crystal, symmetry, case, functional, remark, result
ordered Y2ZnIn0.5Al0.5, R-3m, -, r2SCAN meta-GGA, -, "resistivity × MFP, worst axis 35.2 ×10⁻¹⁶ Ω m²"
zinc-blende indium arsenide, F-43m, "Al_i center, in the growth limit that most favours this defect", r²SCAN+rVV10 with HSE06 band edges, further charges may be stable, formation energy with the Fermi level at midgap 1.65 eV
C12H9ClN2O4, P-1, -, r²SCAN with spin–orbit coupling, -, spin splitting of the valence band 0.00 meV; linear-in-k valence-band spin-splitting parameter 0.00 eV Å; spin splitting of the conduction band 0.00 meV; spin-splitting coefficient αCB 0.00 eV Å
KBaTaS4, P21/m, -, r²SCAN+rVV10, -, C11 37.4 GPa; C12 11.1 GPa; C13 17.5 GPa; C22 43.7 GPa; C23 9.2 GPa; C33 30.6 GPa
cubic yttrium hexaboride (110)/cubic calcium sulfide (100), -, -, r²SCAN+rVV10, this method failed a lab check: work of separation, W_sep 1.10 J/m²
amorphous As30Se70, -, -, r²SCAN+rVV10, a learned potential made the glass, ion-clamped dielectric constant 8.08; static dielectric constant ε0 11.3
K2NiF4-type K2FeF4, -, -, HSE06 hybrid DFT, -, magnitude of the largest Fe magnetic moment within atomic spheres 3.44 μ_B
PtCu3Ag2, P-3m1, -, OFR2, -, DOS within ~0.2 eV of EF 0.331 states/eV per atom
Cd2MnI6, P-31m, -, r²SCAN+rVV10, -, volume 35.1 Å^3/atom
RbHgPuS3, Cmcm, -, HSE06 hybrid DFT, -, calculated lowest direct bandgap 1.95 eV
GaRuO4, P21/c, temperature: 600 K, r2SCAN meta-GGA, -, median mean free path of heat carriers 22 nm; median phonon group velocity (heat-carrying modes) 3.9 km s⁻¹; thermal-conductivity-weighted median phonon lifetime 4.6 ps
ZrWS2Te2, P3m1, -, rVV10, without LO-TO splitting, highest-frequency Γ mode without LO–TO splitting 351 cm^-1
Rh2InGa2, P4/mbm, -, r2SCAN meta-GGA, -, volume 15.7 Å^3/atom
CaFe2O3, Pmmn, -, r²SCAN+U, -, E_form -2.02 eV per atom
amorphous Zn40Sn39Mg21 oxide, -, -, r²SCAN+rVV10, a learned potential made the glass, "Cahill–Pohl κ_min at 300 K 1.0 W/m-K; κ_min (Cahill-Pohl, high-T limit) 1.2 W/m-K; longitudinal sound speed cL 5.56 km s⁻¹; transverse sound velocity 2.90 km s⁻¹"
MgAl2Se4, R-3m, Li_Mg center, DD-RSH-CAM, further charges may be stable, transition level ε(0/+) measured from the VBM 0.16 eV; transition level ε(0/+) measured down from the CBM 2.53 eV; transition level ε(-/0) measured from the VBM 0.69 eV; transition level ε(-/0) measured down from the CBM 2.00 eV